| Compound | Symmetry | System | Functional | DOS within ~0.4 eV of E_F [states/eV per atom] |
|---|---|---|---|---|
| Ge3Si2C | P3m1 | neutral carbon antisite on the germanium site (CGe) (next to 3 Ge and 1 Si), simulation box of 24 atoms | HSEsol | 0.085 |